Computed values

BaCa2S3 (barium calcium sulfide) in Immm, No. 71
functional: PBEsol
volume of the conventional unit cell (Z = 2): 318.6 Å³

Li2CoRhS4 (lithium cobalt rhodium sulfide) in P2/m, No. 10
functional: r2SCAN
volume of the conventional unit cell: 119.8 Å³
number of formula units Z: 1

La3YC6 (lanthanum yttrium carbide) in R3c, No. 161
functional: r2SCAN
volume of the conventional unit cell (hexagonal axes, 60 atoms): 985.8 Å³

C4H10O in P1, No. 1
functional: r²SCAN+D3(BJ)
volume of the conventional unit cell: 222.9 Å³
number of formula units Z: 2

MoIrGe2 (molybdenum iridium germanide) in P21, No. 4
functional: PET-OMAD-S (machine-learned potential)
volume of the conventional unit cell (8 atoms): 118.4 Å³

SrGeP2 in I-4m2
functional: r2SCAN
volume of the conventional unit cell: 180.7 Å³
number of atoms in the cell: 8

LiInZrBr6 in P-31c
functional: r²SCAN+rVV10
volume of the conventional unit cell: 566.5 Å³
number of formula units Z: 2

CuLuSe2 (copper lutetium selenide) in P3m1, No. 156
functional: HSE06
volume of the conventional unit cell (4 atoms): 112.6 Å³

NiAu2ZrO4 (nickel gold zirconium oxide) in Pm, No. 6
functional: r²SCAN+U
volume of the conventional unit cell (Z = 10): 1044 Å³
volume per atom: 13.05 Å³

intermetallic ScHfIr2 in C2/m, No. 12
functional: PBEsol
volume of the conventional unit cell (8 atoms): 133.3 Å³

PbGe9 (lead germanide) in Imm2, No. 44
functional: PBEsol
volume of the conventional unit cell (Z = 2): 508.9 Å³
volume per atom: 25.45 Å³

Eu2BN2Br in R-3m, No. 166
functional: r2SCAN
volume of the conventional unit cell (hexagonal axes): 373.3 Å³
number of formula units Z: 3

Hf3Ge2 (hafnium germanide) in P4/mbm, No. 127
functional: r2SCAN
volume of the conventional unit cell: 186.6 Å³
number of formula units Z: 2
volume per atom: 18.66 Å³

CoNi3Ge2Si2 in Pm, No. 6
functional: PBE
volume of the conventional unit cell (8 atoms): 102.8 Å³

HfZrTiTeSe5 in Cm, No. 8
functional: r²SCAN+D3(BJ)
volume of the conventional unit cell: 455.8 Å³
number of formula units Z: 2

CsNO3 in P31
functional: MS2
volume of the conventional unit cell: 806.9 Å³
number of formula units Z: 9

Ca3LaFe4O12 (calcium lanthanum iron oxide) in Pm, No. 6
functional: r²SCAN+U
volume of the conventional unit cell: 222.4 Å³
number of formula units Z: 1

LaAgF4 (lanthanum silver fluoride) in P4/mmm, No. 123
functional: HSE06
volume of the conventional unit cell: 97.73 Å³
number of formula units Z: 1
volume per atom: 16.29 Å³

KBiClF7 in C2/m
functional: r2SCAN
volume of the conventional unit cell: 741.2 Å³
number of atoms in the cell: 40
volume per atom: 18.53 Å³

Cu2ScGaO4 (copper scandium gallium oxide) in P-3m1, No. 164
functional: r2SCAN
volume of the conventional unit cell: 95.02 Å³
number of formula units Z: 1

CaZn2O3 in Immm
functional: HSE06
volume of the conventional unit cell: 138.9 Å³
number of atoms in the cell: 12

intermetallic CsSrBi in P4/nmm, No. 129
functional: HSE06
volume of the conventional unit cell (6 atoms): 304.3 Å³

Rb2BaZn2S4 in C2/m
functional: r²SCAN+rVV10
volume of the conventional unit cell: 505.4 Å³
number of formula units Z: 2
volume per atom: 28.08 Å³

Ni4N in P-43m
functional: PBE
volume of the conventional unit cell (Z = 1): 53.99 Å³